{"compound": "cubic Th3P4-type Ti3N4", "method": "DFT (PBE)", "energy of formation [eV/atom]": -1.2}
{"compound": "GaTaF6", "space_group": "R-3", "method": "r2SCAN meta-GGA", "energy of formation [eV/atom]": -3.0}
{"compound": "Bi13O20", "space_group": "R3", "method": "r²SCAN+rVV10", "energy of formation [eV/atom]": -1.3}
{"compound": "Rb3KCl4", "space_group": "Pm-3m, no. 221", "method": "DFT (PBEsol)", "energy of formation [eV/atom]": -2.0}
{"compound": "YV6Sn4", "space_group": "R-3m, no. 166", "system": "no spin", "method": "r2SCAN meta-GGA", "energy of formation [eV/atom]": -0.2}
{"compound": "Al3BS6", "space_group": "P1, no. 1", "method": "r2SCAN meta-GGA", "energy of formation [eV/atom]": -1.0}
{"compound": "KTiTaO5", "space_group": "P2_1/m, no. 11", "method": "r2SCAN meta-GGA", "energy of formation [eV/atom]": -3.0}
{"compound": "monoclinic Na2ZrCl6", "method": "r2SCAN meta-GGA", "energy of formation [eV/atom]": -2.1, "measured": "Na2ZrCl6 (P-3m1): formation enthalpy -1835 kJ/mol, or -2.113 eV/atom (298 K)"}